Computed values

Sr$_2$Au$_5$Ga$_2$ (P4/mmm) / r²SCAN / reflectance at 450 nm 59 % / reflectance at 550 nm 53 % / reflectance at 633 nm 64 % / reflectance at 650 nm 66 %
BaSiTeO$_6$ (P312) / HSE / high-frequency relative permittivity 3.07 / refr. index 1.75 / optical birefringence 0.092 / normal-incidence reflectivity from ε$_∞$ 0.075 / electronic polarisability 12.3 Å³ per formula unit
Ba2ZnSi2O7 (C2/c), Al on Zn's site / HSE / E(+/-) - E$_{VBM}$ 5.68 eV / E$_{CBM}$ - E(+/-) 0.24 eV
Y$_4$PdAu$_2$Zn (R-3m), at the lattice parameters of Y$_4$PdCu$_2$Zn / HISS+SOC / density of states within about 0.2 eV of the Fermi energy 0.408 states/eV per atom